Simulation summary

Crystal, Space group, Method, Result
Al2SbP, P-4m2, SOGGA11, cell volume 98.15 Å³; number of formula units Z 1
fcc Ni, -, SCAN, cell volume 41.35 Å³; number of atoms in the cell 4